Compound  Space group  Method  Result
Ta5Se4  I4/m  r2SCAN  unit-cell volume (18 atoms) 333.5 Å³; volume per atom 18.53 Å³
MnFeGa  P6_3/mmc  MACE-MPA-0 (machine-learned potential)  conventional cell volume (6 atoms) 76.59 Å³
Sr4Zn  I4/m  PET-OMAD-S (machine-learned potential)  unit cell volume (10 atoms) 422.9 Å³
CaGa2Te4  I-4  r2SCAN+rVV10  unit cell volume 458.8 Å³; number of formula units Z 2; volume per atom 32.77 Å³
CsKPH  P3m1  MACE-MPA-0 (machine-learned potential)  volume of the conventional unit cell (Z = 1) 132.6 Å³
La5YAs6  C2/m  r2SCAN+rVV10  unit cell volume 686.6 Å³; number of atoms in the cell 24
Cd2ZnSe3  Imm2  PBEsol  unit cell volume (Z = 2) 312.5 Å³
ZnSiCl6  R-3  HSE06  cell volume V (hexagonal axes, 24 atoms) 500.6 Å³